compound & space group & theory & heat capacity at constant volume (50 K) [J/(mol K)] & heat capacity at constant volume (100 K) [J/(mol K)] & heat capacity at constant volume (200 K) [J/(mol K)] & heat capacity at constant volume (298 K) [J/(mol K)] & heat capacity at constant volume (600 K) [J/(mol K)] & heat capacity at constant volume (1000 K) [J/(mol K)] & observed \\
\hline
double perovskite NbDySr$_2$O$_6$ & - & r²SCAN & 43 & 102 & 173 & 205 & 236 & 244 & - \\
NaZr2(PO4)3 & R-3c & r²SCAN & 56 & 135 & 238 & 299 & 389 & 425 & - \\
PdScGe & P$\bar{6}$2m & r²SCAN & 21.6 & 48.3 & 66.0 & 70.8 & 73.8 & 74.4 & - \\
thiospinel Co$_2$ZnS$_4$ & - & r²SCAN & 17.5 & 62.3 & 125.3 & 149.1 & 168.0 & 172.2 & - \\
LiNbO2 & P63/mmc & r²SCAN & 3.2 & 18.4 & 54.4 & 74.0 & 92.4 & 96.8 & - \\
Cs$_2$P$_2$Se$_6$ & Immm & r2SCAN+rVV10 & 120 & 173 & 214 & 231 & 244 & 247 & - \\
TiYSbO$_6$ & P312 & r²SCAN & 21.6 & 62.1 & 128.7 & 167.4 & 207.0 & 217.8 & - \\
Cs2ZrSe3 & Cmcm & r2SCAN+rVV10 & 83.4 & 118.2 & 139.2 & 144.6 & 148.2 & 149.4 & - \\
SnSr$_2$O$_4$ & Pbam & r²SCAN & 23.8 & 65.1 & 120.4 & 144.2 & 165.9 & 171.5 & - \\
Ru$_2$ZnO$_6$ & P321 & r²SCAN & 14.4 & 54.9 & 128.7 & 168.3 & 207.9 & 217.8 & - \\
α-Na$_3$PO$_4$ & P$\bar{4}$2$_1$c & r²SCAN & 27.2 & 75.2 & 123.2 & 148.0 & 180.0 & 191.2 & heat capacity = 153.47 J/(mol K) (tetragonal, 298 K) \\
olivine NiMgSiO$_4$ & - & r2SCAN+U & 8.4 & 37.1 & 89.6 & 119.7 & 155.4 & 167.3 & - \\
Cd2(SeO3)F2 & Pnma & r²SCAN & 44.8 & 92.0 & 141.6 & 164.8 & 188.8 & 195.2 & - \\
Al$_2$MgSi$_2$ & P$\bar{3}$m1 & r²SCAN & 19.0 & 55.5 & 95.0 & 109.5 & 120.5 & 123.0 & - \\
CaCrSi4O10 & P4/ncc & r2SCAN+U & 40 & 101 & 197 & 258 & 342 & 376 & - \\
AlZnPS & R3m & r²SCAN & 17.2 & 42.0 & 73.2 & 85.6 & 96.0 & 98.4 & - \\
CdCl2-type CdBr$_2$ & - & r2SCAN+rVV10 & 38.7 & 61.2 & 70.8 & 72.9 & 74.4 & 74.7 & heat capacity = 76.7 J/(mol K) (298 K) \\
NiMg$_{31}$O$_{32}$ & Pm$\bar{3}$m & r2SCAN+U & 32 & 256 & 851 & 1171 & 1472 & 1549 & - \\
TiLa$_2$S$_5$ & Pnma & r²SCAN & 42.4 & 108.0 & 165.6 & 183.2 & 195.2 & 197.6 & - \\
Rb$_2$P$_3$ & Fmmm & r2SCAN+rVV10 & 53.5 & 82.0 & 104.5 & 114.0 & 121.5 & 123.5 & - \\
ThNF & R$\bar{3}$m & r²SCAN & 12.0 & 31.2 & 53.1 & 62.7 & 71.4 & 73.5 & - \\
orthorhombic Nb$_2$BaO$_6$ & C222$_1$ & r²SCAN & 33.3 & 78.3 & 141.3 & 173.7 & 208.8 & 218.7 & - \\
CoAuS2 & P63/mmc & r²SCAN & 22.0 & 42.4 & 73.2 & 85.6 & 96.0 & 98.4 & - \\
Mn$_2$ZnMgO$_6$ & R3 & r2SCAN+U & 14 & 53 & 132 & 179 & 228 & 241 & - \\